crystal, symmetry, theory, electron effective mass [m₀]
InGa2TeSe2, Cm, r2SCAN+D3(BJ), 0.14
BiAu2Cs4Sb, Amm2, r2SCAN+rVV10, 0.72